InGaO<sub>3</sub>(0001) (P6<sub>3</sub>/mmc) covered by As(0001) (R-3m) | r2SCAN+rVV10 (remark: this method failed a lab check: work of separation) | work of separation per unit area: 0.37 J/m2
CaPtO<sub>3</sub>(010) (Cmcm) covered by TiAl<sub>3</sub>(101) (I4/mmm) | r2SCAN+rVV10 (remark: this method failed a lab check: work of separation) | work of separation per unit area: 5.92 J/m2
Ni(111) deposited on Y<sub>2</sub>O<sub>3</sub>(110) | r2SCAN+rVV10 (remark: this method failed a lab check: a work of adhesion's change between two substrates) | interface separation energy: 1.53 J/m2 | interfacial work of adhesion (bounded above by 2γ of the metal): 1.53 J/m2 | Young's contact angle: 112 degrees
HfPdSn(110) (F-43m) covered by AlGaAs<sub>2</sub>(112) (P-4m2) [zincblende (110)] | r2SCAN+rVV10 | work of separation per unit area: 1.78 J/m2 | shortest nearest-neighbour distance across the interface: 2.48 Å | interface dipole (ID): 0.15 eV
P63/mmc Mg(0001) on Pnma MgB4(001) | r2SCAN+rVV10 (remark: this method failed a lab check: work of separation) | work of separation per unit area: 2.03 J/m2
BeS(111)B (F-43m) covered by K<sub>3</sub>Sb(0001) (P6<sub>3</sub>/mmc) | r2SCAN+rVV10 | work of separation per unit area: 1.15 J/m2 | shortest nearest-neighbour distance across the interface: 2.40 Å | interface dipole (ID): -2.27 eV
P-6m2 WC(10-10) on Cc Cu2SiS3(010) | r2SCAN+rVV10 (remark: this method failed a lab check: work of separation) | work of separation per unit area: 1.63 J/m2
P63/mmc NbSe2(0001) on Cmcm NbB(001) | r2SCAN+rVV10 | work of separation per unit area: 1.86 J/m2 | shortest nearest-neighbour distance across the interface: 2.60 Å | CPD: 2.39 eV
Pb<sub>2</sub>O<sub>3</sub>(10-1) (P2<sub>1</sub>/c) covered by CdS(110) (F-43m) | r2SCAN+rVV10 | work of separation per unit area: 0.88 J/m2 | shortest nearest-neighbour distance across the interface: 1.65 Å | interface dipole (ID): -0.09 eV
YOF(0001) (R-3m) covered by TaSb<sub>2</sub>(10-1) (C2/m) | r2SCAN+rVV10 (remark: this method failed a lab check: work of separation) | work of separation per unit area: 0.25 J/m2
Cu<sub>2</sub>CdSiTe<sub>4</sub>(110) (I-42m) covered by Cr<sub>2</sub>AlC(0001) (P6<sub>3</sub>/mmc) | r2SCAN+rVV10 (remark: this method failed a lab check: work of separation) | work of separation per unit area: 2.65 J/m2
Ga(010) deposited on VN(110) | r2SCAN+rVV10 | interface separation energy: 2.25 J/m2 | interfacial work of adhesion (bounded above by 2γ of the metal): 2.25 J/m2 | metal–substrate distance: 1.82 Å
Cmcm YGe(111) on P-3m1 Sb2Te(0001) | r2SCAN+rVV10 | work of separation per unit area: 0.757 J/m2 | shortest nearest-neighbour distance across the interface: 2.77 Å | CPD: -0.594 eV
Pm-3m BaZrO3(100) on R-3c InF3(11-20) | r2SCAN+rVV10 | work of separation per unit area: 1.21 J/m2 | shortest nearest-neighbour distance across the interface: 2.03 Å | interface dipole (ID): -1.73 eV
I-42d CdSnP2(100) on I-42d MgGeP2(001) | r2SCAN+rVV10 | work of separation per unit interface area: 2.58 J/m2 | smallest atom-to-atom distance between the two slabs: 2.28 Å | interfacial dipole step Δ<sub>dip</sub>: -0.01 eV
AlN(11-20) (P6<sub>3</sub>mc) covered by BiO<sub>2</sub>(100) (C2/c) | r2SCAN+rVV10 | work of separation per unit area: 1.43 J/m2 | shortest nearest-neighbour distance across the interface: 1.73 Å | interface dipole (ID): -1.25 eV
Pnma LaLuO3(100) on F-43m BAs(110) | r2SCAN+rVV10 | work of separation per unit area: 1.53 J/m2 | shortest nearest-neighbour distance across the interface: 1.42 Å | interface dipole (ID): -2.21 eV
F-43m CuI(111)A on R3m MoS2(0001) | r2SCAN+rVV10 | work of separation per unit area: 0.345 J/m2 | shortest nearest-neighbour distance across the interface: 2.27 Å | interface dipole (ID): 0.164 eV
ErAuSn(100) (F-43m) covered by KBr(100) (Fm-3m) | r2SCAN+rVV10 | work of separation per unit area: 0.641 J/m2 | shortest nearest-neighbour distance across the interface: 3.21 Å | interface dipole (ID): -2.12 eV
Li<sub>2</sub>Se(111) (Fm-3m) covered by CaSe(100) (Fm-3m) | r2SCAN+rVV10 | work of separation per unit area: 0.412 J/m2 | shortest nearest-neighbour distance across the interface: 2.56 Å | interface dipole (ID): 0.289 eV
CaNb<sub>2</sub>O<sub>6</sub>(110) (Pbcn) covered by La<sub>2</sub>Si<sub>2</sub>O<sub>7</sub>(011) (P2<sub>1</sub>/c) | r2SCAN+rVV10 | work of separation per unit area: 1.25 J/m2 | shortest nearest-neighbour distance across the interface: 1.99 Å | interface dipole (ID): -2.01 eV
SnNb<sub>2</sub>O<sub>6</sub>(100) (C2/c) covered by YSi<sub>2</sub>(10-11) (P6/mmm) | r2SCAN+rVV10 (remark: this method failed a lab check: work of separation) | work of separation per unit area: 0.39 J/m2
Ba<sub>2</sub>OTe(001) (P4/nmm) covered by BaS<sub>3</sub>(100) (P-42<sub>1</sub>m), lattice match 2 | r2SCAN+rVV10 | work of separation per unit area: 0.376 J/m2 | shortest nearest-neighbour distance across the interface: 3.17 Å | interface dipole (ID): 0.417 eV
CdS(100) (F-43m) covered by Li<sub>3</sub>TaO<sub>4</sub>(001) (C2/c) | r2SCAN+rVV10 | work of separation per unit area: 0.765 J/m2 | shortest nearest-neighbour distance across the interface: 2.21 Å | interface dipole (ID): 0.206 eV
Sr<sub>4</sub>P<sub>2</sub>O(101) (I4/mmm) covered by LaSeF(0001) (P6<sub>3</sub>/mmc) | r2SCAN+rVV10 | work of separation per unit area: 1.12 J/m2 | shortest nearest-neighbour distance across the interface: 2.09 Å | interface dipole (ID): 0.24 eV
Im-3m Nb(111) on P63/mmc InSe(0001) | r2SCAN+rVV10 (remark: this method failed a lab check: work of separation) | work of separation per unit area: 2.39 J/m2
P21/m Nb2Se3(10-1) on Imm2 Cu2SnTe3(010) | r2SCAN+rVV10 | work of separation per unit area: 0.29 J/m2 | shortest nearest-neighbour distance across the interface: 2.63 Å | CPD: 0.31 eV
Cmcm LaRh(010) on R-3m Bi4Te3(10-11) | r2SCAN+rVV10 (remark: this method failed a lab check: work of separation) | work of separation per unit area: 1.66 J/m2
Im-3m Ta(100) on Pm-3m VTc(100) | r2SCAN+rVV10 | work of separation per unit area: 5.13 J/m2 | shortest nearest-neighbour distance across the interface: 2.42 Å | CPD: -0.13 eV
Hf<sub>5</sub>Si<sub>3</sub>(0001) (P6<sub>3</sub>/mcm) covered by Mg(0001) (P6<sub>3</sub>/mmc), lattice match 2 | r2SCAN+rVV10 | work of separation per unit area: 2.23 J/m2 | shortest nearest-neighbour distance across the interface: 2.73 Å | CPD: 0.731 eV
Y<sub>3</sub>TaO<sub>7</sub>(110) (C222<sub>1</sub>) covered by LiI(111) (Fm-3m) | r2SCAN+rVV10 | work of separation per unit area: 0.866 J/m2 | shortest nearest-neighbour distance across the interface: 1.80 Å | interface dipole (ID): -0.973 eV
R3m Sb2TeSe2(0001) on R-3c Ga2O3(0001) | r2SCAN+rVV10 | work of separation per unit area: 0.42 J/m2 | shortest nearest-neighbour distance across the interface: 2.91 Å | interface dipole (ID): -0.94 eV